| Compound | Symmetry | Case | Method | Remark | Result |
|---|---|---|---|---|---|
| cadmium tin diphosphide chalcopyrite | - | vacant tin site, under the most favorable growth conditions for the defect | r2SCAN+rVV10 with HSE06 band edges | - | defect formation energy at the valence band maximum (q = +2) 1.45 eV; defect formation energy at the valence band maximum (q = +1) 1.53 eV; defect formation energy at the valence band maximum (q = 0) 1.83 eV; defect formation energy at the valence band maximum (q = -1) 3.33 eV; defect formation energy at the valence band maximum (q = -2) 4.76 eV |
| NbS | P-6m2 | - | r2SCAN meta-GGA | with most of the surface rearranged | area fraction of {0001} facets in the Wulff shape 13.5 % |
| monoclinic Sr2CaLaTe4 | P2/m, No. 10 | - | r2SCAN+rVV10 | - | absorption cross section per particle volume (C_abs/V) for a small sphere immersed in water, 400 to 700 nm 1.8 μm²/μm³; absorption cross section per particle volume (C_abs/V) for a small sphere immersed in water, 700 to 1350 nm 11 μm²/μm³ |
| tetragonal BaYFe2O5 | P4/mmm, No. 123 | - | HSE06 hybrid DFT | - | calculated min. direct gap 1.65 eV |
| cubic RuIrP | F-43m, No. 216 | - | r2SCAN meta-GGA | - | atomic volume 14.1 Å^3/atom |
| vacancy-ordered double perovskite Cs2SnBr6 | Fm-3m | - | r2SCAN+rVV10 | - | average on-site IFC (Cs) 23 N/m; average on-site IFC (Sn) 193 N/m; average on-site IFC (Br) 60 N/m |
| trigonal SrMnRhO6 | P312, No. 149 | - | r2SCAN meta-GGA | - | hull distance 80 meV per atom; energy of cohesion 4.76 eV per atom; mass density 4.80 g cm⁻³ |
| RbSiH3 | P21/m | - | r2SCAN meta-GGA | - | hole effective mass at 21° from the a* axis 0.68 m0; b-axis hole effective mass 1.4 m0; effective hole mass 8° away from the [10−1] direction 3.0 m0 |
| interface of BiScO3 with KTaO3 on a (001) KTaO3 substrate | - | - | a dielectric-dependent hybrid + spin-orbit coupling | this method failed a lab check: barrier for electrons | Ec(KTaO3) - Ec(BiScO3) -0.587 eV |
| orthorhombic magnesium germanium nitride | - | - | HSE06's gap, shifted by Allen-Heine-Cardona theory (r2SCAN) and a learned potential's expansion (of a structure that only it relaxed) | - | band gap at room temperature using r2SCAN phonons 3.71 eV |
| rhombohedral potassium lutetium sulfide | R-3m, No. 166 | holes in the valence band | HSE06 + spin-orbit coupling | - | peak τ-scaled power factor σS²/τ at room temperature 7.1 ×10¹⁰ W/(m K² s); peak τ-scaled power factor σS²/τ at 600 K 20 ×10¹⁰ W/(m K² s); peak τ-scaled power factor σS²/τ at 900 K 34 ×10¹⁰ W/(m K² s) |
| tetragonal germanium oxide | - | aluminum dopant on a germanium site paired with an aluminum dopant on a germanium site | r2SCAN meta-GGA | - | acceptor ionization energy (0/−1) -0.03 eV; (−1/−2) CTL above the VBM 0.31 eV |